Simulation summary

Formula	Symmetry	Theory	Field gradient Vzz (Te) [×10²¹ V/m²]	Field gradient's asymmetry (Te)
GeSiTe3	P-31m	r2SCAN+rVV10	28.4	0.34